Computed values

We ran r²SCAN+D3(BJ) on In8Te3Se3S2 (space group Pm) and found that its unit cell volume is 498.6 Å³ and its number of formula units Z is 1.
We ran PET-OMat-S (machine-learned potential) on Cr2Pt (space group Fd-3m) and found that its unit cell volume is 306.8 Å³ and its number of formula units Z is 8.
When C6H6S6 (space group P21/c) is calculated with HSE06+D3, the unit cell volume (36 atoms) is 505.4 Å³.
When TlLaBr6 (space group R3) is calculated with r²SCAN+rVV10, the unit cell volume (hexagonal axes, Z = 3) is 838.3 Å³.
When Mn2Fe2Pt4Ni5 (space group Cm) is calculated with PBEsol, the unit cell volume is 324.6 Å³ and the number of formula units Z is 2.
When InSc2AlN4 (space group P2/m) is calculated with PBE, the unit cell volume is 89.61 Å³, the number of atoms in the cell is 8 and the volume per atom is 11.20 Å³.
We ran PBE on Sn2SbTaO6 (space group I4/m) and found that its unit cell volume is 293.2 Å³ and its number of atoms in the cell is 20.
When MnPt5Ni6 (space group Cmmm) is calculated with PET-OMat-S (machine-learned potential), the unit cell volume (Z = 2) is 314.0 Å³.
When HfW2NbC4 (space group Pmm2) is calculated with PBE, the unit cell volume (Z = 1) is 91.13 Å³.
We ran BKS (force field) on beta-tridymite SiO2 and found that its unit cell volume (Z = 4) is 203.2 Å³ and its volume per atom is 16.93 Å³.
When SrLaFeRuO6 (space group Pc) is calculated with r²SCAN+U, the unit cell volume is 244.4 Å³ and the number of formula units Z is 2.
When Ge5Si3 (space group Cm) is calculated with r²SCAN+rVV10, the unit cell volume (16 atoms) is 344.0 Å³.
When TaAl5 (space group Amm2) is calculated with r²SCAN, the unit cell volume (Z = 2) is 192.9 Å³.
When MgAgN (space group F-43m) is calculated with PBEsol, the unit cell volume is 161.4 Å³, the number of formula units Z is 4 and the volume per atom is 13.45 Å³.
We ran r²SCAN on Pb3SiO8 (space group Immm) and found that its unit cell volume is 296.9 Å³ and its number of formula units Z is 2.
When Bi3SbSeTe5 (space group R3m) is calculated with rev-vdW-DF2, the unit cell volume (hexagonal axes) is 995.3 Å³ and the number of atoms in the cell is 30.
When CaMg4Pd (space group Cmcm) is calculated with r²SCAN, the unit cell volume is 545.5 Å³, the number of formula units Z is 4 and the volume per atom is 22.73 Å³.
We ran r²SCAN+U on NiAuF4 (space group P2/m) and found that its unit cell volume is 79.68 Å³, its number of atoms in the cell is 6 and its volume per atom is 13.28 Å³.
When Cu9O4 (space group R-3m) is calculated with r²SCAN, the unit cell volume (hexagonal axes) is 975.0 Å³, the number of formula units Z is 6 and the volume per atom is 12.50 Å³.
We ran PBE on SmRh2 (space group Fd-3m) and found that its unit cell volume is 440.9 Å³, its number of atoms in the cell is 24 and its volume per atom is 18.37 Å³.
We ran r²SCAN on V3MoB4 (space group Pmm2) and found that its unit cell volume is 74.56 Å³ and its number of atoms in the cell is 8.
When V2Ru3In (space group P4/mmm) is calculated with r²SCAN+rVV10, the unit cell volume is 86.38 Å³, the number of atoms in the cell is 6 and the volume per atom is 14.40 Å³.
When Ga3AsBi2 (space group P4/mmm) is calculated with N12, the unit cell volume is 132.4 Å³, the number of atoms in the cell is 6 and the volume per atom is 22.07 Å³.
When In2S2BrI (space group Cm) is calculated with PET-OMat-S+D3(BJ) (machine-learned potential), the unit cell volume is 359.7 Å³, the number of formula units Z is 2 and the volume per atom is 29.98 Å³.